DFT results

MS2 gives TiOBr in Pmmn (remark: in its own antiferromagnetic order) a total magnetic moment per formula unit of 0.00 μB.

HSE06 predicts that the lutetium silver fluoride Lu<sub>2</sub>AgF<sub>7</sub> in C2/m has a total magnetic moment per formula unit of 0.00 μB.

r2SCAN+rVV10 predicts that inverse perovskite Ca<sub>3</sub>PbO has a total magnetic moment per formula unit of 0.00 μB.

r²SCAN gives the W-Ta-Co-Al compound WTaCo<sub>8</sub>Al<sub>2</sub> in P3m1 (remark: another spin order may be lower) a total magnetic moment per formula unit of 12.46 μB.

r²SCAN gives Cs2AgGaF6 in Fm-3m a total magnetic moment per formula unit of 0.00 μB.

LDA+U gives the francium cesium manganese bromide FrCsMn<sub>2</sub>Br<sub>6</sub> in P-6m2 (remark: not the ground state) a total magnetic moment per formula unit of 10.0 μB.

r2SCAN+U gives Cu<sub>2</sub>O(SO<sub>4</sub>) in Fddd a total magnetic moment per formula unit of 0.00 μB.

r²SCAN gives elpasolite Rb2NaYF6 in Fm-3m a total magnetic moment per formula unit of 0.00 μB.

PBE predicts that Li12Cu5Al3 in Pmm2 has a total magnetic moment per formula unit of 0.00 μB.

r²SCAN gives the lanthanum ruthenium boride La<sub>3</sub>Ru<sub>8</sub>B<sub>6</sub> in Fmmm a total magnetic moment per formula unit of 0.00 μB.

r2SCAN+U predicts that AlMo2(BO3)3 in P-3 has a total magnetic moment per formula unit of 0.00 μB.

WC gives the strontium titanium iron oxide Sr<sub>3</sub>TiFe<sub>2</sub>O<sub>9</sub> in P4/mmm a total magnetic moment per formula unit of 6.71 μB.

PBEsol gives the lanthanum iridium oxide La<sub>6</sub>IrO<sub>12</sub> in R-3 (remark: other calculations of this phase find no net moment) a total magnetic moment per formula unit of 3.00 μB.

r²SCAN gives the lanthanum iron oxide LaFe<sub>3</sub>O<sub>6</sub> in C2 a total magnetic moment per formula unit of 0.00 μB.

r2SCAN+rVV10 gives the silver protactinium selenide AgPaSe<sub>3</sub> in R3c a total magnetic moment per formula unit of 0.00 μB.

TM predicts that TaCo4Cu in F-43m (remark: doubtful) has a total magnetic moment per formula unit of 3.00 μB.

WC predicts that Co2NiCu in I4/mmm (remark: another spin order may be lower) has a total magnetic moment per formula unit of 3.82 μB.

PBEsol gives the manganese iron cobalt germanide MnFe<sub>2</sub>CoGe<sub>2</sub> in P3m1 (remark: another spin order may be lower) a total magnetic moment per formula unit of 4.03 μB.

r2SCAN+rVV10 gives Na<sub>3</sub>CrO<sub>3</sub>F<sub>3</sub> in R3 a total magnetic moment per formula unit of 0.00 μB.

r²SCAN predicts that the Ti-Mn-Al compound TiMnAl<sub>6</sub> in P4/mmm has a total magnetic moment per formula unit of 0.00 μB.

HSE06 gives FeCu<sub>3</sub>C<sub>6</sub>N<sub>6</sub> in P-31m (remark: another spin order may be lower) a total magnetic moment per formula unit of 1.00 μB.

r²SCAN predicts that the hafnium titanium oxide Hf<sub>15</sub>TiO<sub>32</sub> in Im-3m has a total magnetic moment per formula unit of 0.00 μB.

r²SCAN predicts that the copper hafnium oxide Cu<sub>3</sub>HfO<sub>4</sub> in C2/m has a total magnetic moment per formula unit of 0.00 μB.

r2SCAN+rVV10 predicts that UTe2I2 in C2/m has a total magnetic moment per formula unit of 0.00 μB.